With r2SCAN, against HSE06's band edges, we obtain for interstitial Pt in Cu2HgSnSe2S2 (C2) a donor ionisation energy (EC − ED) of 0.32 eV and a depth ΔE of the deepest defect level from the closer of Ec and Ev of 0.19 eV.
With r2SCAN+rVV10, against HSE06's band edges, we obtain for the Ga_{C} defect in C3H3O3N7 (P-1, No. 2) a donor ionisation energy (EC − ED) of 2.66 eV, an acceptor ionization energy of 2.88 eV and a depth ΔE of the deepest defect level from the closer of Ec and Ev of 1.59 eV.
Calculations on interstitial H in Ag3TaTe4 (P-43m) with r2SCAN, against HSE06's band edges yield a donor ionisation energy (EC − ED) of 1.38 eV, an acceptor ionization energy of 0.78 eV, a depth ΔE of the deepest defect level from the closer of Ec and Ev of 0.78 eV and a ΔE_form(H_i, q = +1) at the VBM of 1.46 eV.
Calculations on the Na_{i} defect in CaBa2O3 (P-3m1, No. 164) with a hydrogen-like model (on r2SCAN's band mass) (remark: a hydrogen-like estimate) yield a donor ionisation energy (EC − ED) of 0.01 eV and a depth ΔE of the deepest defect level from the closer of Ec and Ev of 0.01 eV.
Calculations on the Cu_{Sn} defect in SnMg2GeP4 (I-4, No. 82) with r2SCAN, against HSE06's band edges yield a donor ionisation energy (EC − ED) of 2.13 eV, an acceptor ionization energy of 0.70 eV, a peak emission energy Eem of the defect of 1.41 eV and a defect capture barrier Eb (classical) of 3.10 eV.
With r2SCAN, against HSE06's band edges, we obtain for the Ni_{i} defect in γ-Y2Si2O7 a donor ionisation energy (EC − ED) of 2.71 eV, an acceptor ionization energy of 5.67 eV and a depth ΔE of the deepest defect level from the closer of Ec and Ev of 2.97 eV.
With r2SCAN, against HSE06's band edges, we obtain for a vanadium-for-La substitution in YLa3O6 (R-3, No. 148) a donor ionisation energy (EC − ED) of 2.09 eV, an acceptor ionization energy of 3.90 eV and a depth ΔE of the deepest defect level from the closer of Ec and Ev of 2.60 eV.
Calculations on the Ge_{Se} defect in Cd2HgSe3 (Cc, No. 9) with r2SCAN+rVV10, against HSE06's band edges yield a donor ionisation energy (EC − ED) of 0.14 eV, an acceptor ionization energy of 0.80 eV, a depth ΔE of the deepest defect level from the closer of Ec and Ev of 0.14 eV, a peak emission energy Eem of the defect of 0.47 eV and a defect capture barrier Eb (classical) of 0.26 eV.
With r2SCAN, against HSE06's band edges, we obtain for Rh on Ti's site in geikielite (MgTiO3) (R-3) a donor ionisation energy (EC − ED) of 3.38 eV, an acceptor ionization energy of 2.50 eV and a depth ΔE of the deepest defect level from the closer of Ec and Ev of 2.50 eV.
Calculations on the Ni_{i} defect in Zn3CdSe4 (P-43m, No. 215) with r2SCAN, against HSE06's band edges yield a donor ionisation energy (EC − ED) of 0.72 eV and a depth ΔE of the deepest defect level from the closer of Ec and Ev of 0.72 eV.
With r2SCAN, against HSE06's band edges, we obtain for interstitial H in zinc-blende BP (F-43m) a donor ionisation energy (EC − ED) of 0.99 eV, a depth ΔE of the deepest defect level from the closer of Ec and Ev of 0.98 eV and a ΔE_form(H_i, q = +1) at the VBM of 2.34 eV.
Calculations on the H_{i} defect in CaPo (P63/mmc, No. 194) with r2SCAN, against HSE06's band edges yield a donor ionisation energy (EC − ED) of 1.37 eV, a depth ΔE of the deepest defect level from the closer of Ec and Ev of 0.85 eV, an acceptor ionization energy of 0.85 eV and a ΔE_form(H_i, q = +1) at the VBM of 1.36 eV.